DFT results

Q: What does PBEsol give for La3Ru2Si3 (#12)?
A: The unit cell volume is 352.9 Å³, the number of formula units Z is 2 and the volume per atom is 22.06 Å³.

Task: estimate the LDA result for fcc Co.
Answer: unit-cell volume 40.69 Å³ and number of atoms in the cell 4

Task: estimate the r2SCAN+rVV10 result for La2AgScSe5 (#36).
Answer: conventional cell volume (Z = 4) 886.7 Å³

Task: estimate the r2SCAN+rVV10 result for PtSn3O5 (#13).
Answer: volume of the conventional unit cell 938.9 Å³ and number of atoms in the cell 72

Task: estimate the r2SCAN+SOC result for V2In (I4/mmm).
Answer: cell volume 95.18 Å³ and number of formula units Z 2

Q: What does HISS give for Sn4Se3Te (#166)?
A: The conventional cell volume (hexagonal axes) is 676.6 Å³, the number of formula units Z is 3 and the volume per atom is 28.19 Å³.

Q: What does PBEsol give for Cs2AgBiBr6 double perovskite?
A: The unit cell volume (40 atoms) is 1400 Å³.

Q: What does r²SCAN give for ScNiC2 (#129)?
A: The cell volume V (Z = 2) is 81.28 Å³ and the volume per atom is 10.16 Å³.

Q: What does r2SCAN+rVV10 give for CaPtN (#131)?
A: The unit cell volume (6 atoms) is 99.54 Å³.

Task: estimate the SOGGA result for YNiHgSn2 (#119).
Answer: unit-cell volume (Z = 2) 215.8 Å³

Q: What does r2SCAN+rVV10 give for B1 ThSb?
A: The unit cell volume (Z = 4) is 256.2 Å³ and the volume per atom is 32.02 Å³.

Task: estimate the PET-MAD-S 1.6 (machine-learned potential) result for Mg4La2AuAg (#38).
Answer: cell volume (48 atoms) 1185 Å³

Q: What does HSEsol give for chalcopyrite AgInTe2?
A: The unit cell volume is 525.1 Å³, the number of formula units Z is 4 and the volume per atom is 32.82 Å³.

Task: estimate the PBE result for Co2P (#225).
Answer: cell volume 137.0 Å³ and number of formula units Z 4

Task: estimate the PBEsol result for Hf2NiCu3AlGa (#156).
Answer: volume of the conventional unit cell 233.9 Å³, number of atoms in the cell 16 and volume per atom 14.62 Å³

Q: What does PBEsol give for Ni2B (#140)?
A: The cell volume V (12 atoms) is 101.9 Å³.

Task: estimate the SevenNet-l3i5 (machine-learned potential) result for Nb3Cr2 (#139).
Answer: volume of the unit cell 157.0 Å³ and number of formula units Z 2

Q: What does rigid-ion Morse (force field) give for SrZrO3 (R-3c)?
A: The cell volume (hexagonal axes) is 423.5 Å³ and the number of atoms in the cell is 30.

Q: What does LDA give for TaHfCN (#160)?
A: The unit cell volume (hexagonal axes, Z = 3) is 132.6 Å³ and the volume per atom is 11.05 Å³.

Q: What does PET-OMat-S (machine-learned potential) give for ordered Sr0.5Ca0.5Cd (#38)?
A: The cell volume is 265.3 Å³, the number of atoms in the cell is 8 and the volume per atom is 33.16 Å³.

Q: What does PET-MAD-S 1.6+D3(BJ) (machine-learned potential) give for ScZn3InO6 (#160)?
A: The cell volume (hexagonal axes) is 408.2 Å³ and the number of atoms in the cell is 33.

Task: estimate the PBEsol result for β-Cu2HgI4.
Answer: volume of the conventional unit cell 443.9 Å³ and number of formula units Z 2

Q: What does r²SCAN give for scheelite LiYF4?
A: The conventional cell volume (Z = 4) is 285.6 Å³.

Task: estimate the PBE result for SiHfO4 (#125).
Answer: unit-cell volume (Z = 2) 117.8 Å³